Q: What does r²SCAN+U give for Al9CrO12(BO3)2 (space group P1, no. 1)?
A: The net moment per formula unit is 3.0 μB.

Task: estimate the r²SCAN result for GdC2 (space group C2/m, no. 12) (remark: another spin order may be lower).
Answer: magnetic moment 7.00 μB/formula unit

Q: What does GGA-PBEsol give for GaVCSn (space group P3m1)?
A: The net magnetic moment is 0.00 μB/formula unit.

Task: estimate the LDA result for Sm2Bi4O9 (space group Ibam, no. 72) (remark: 4f moments left out).
Answer: net moment 0.00 μB/formula unit